[PET-OMat-S (machine-learned potential)] TaNi5 in P-1: cell volume (6 atoms) = 70.84 Å³
[PBEsol] Hf2Nb2C3 in C2/m: conventional cell volume = 184.0 Å³, number of formula units Z = 2, volume per atom = 13.15 Å³
[GFN1-xTB (tight binding)] Sn3Ge5 in P-43m: conventional cell volume = 216.8 Å³, number of formula units Z = 1
[AM05] CuTa in Cmcm: unit cell volume (Z = 4) = 115.8 Å³
[rev-vdW-DF2] CuCN in R3m: unit cell volume (hexagonal axes) = 147.2 Å³, number of atoms in the cell = 9
[r2SCAN] TbCu4Ag in F-43m: cell volume V = 355.4 Å³, number of atoms in the cell = 24
[PET-MAD-S 1.6+D3(BJ) (machine-learned potential)] Mg5Zn2O7 in I4/mmm: volume of the conventional unit cell (28 atoms) = 259.8 Å³
[r²SCAN+U] Ca2Cu6Pt7AuO24 in P-1: cell volume V = 423.6 Å³, number of formula units Z = 1
[r²SCAN+D3(BJ)] zincblende beryllium oxide: volume of the unit cell (8 atoms) = 55.27 Å³
[MACE-MPA-0 (machine-learned potential)] Ti2CrIr in Fm-3m: conventional cell volume = 227.7 Å³, number of formula units Z = 4
[LDA] sodium gallium hydride in Cmcm: unit cell volume (24 atoms) = 283.8 Å³
[SevenNet-0 (machine-learned potential)] Ta3NbAl12 in Im-3m: cell volume V = 511.9 Å³, number of formula units Z = 2, volume per atom = 16.00 Å³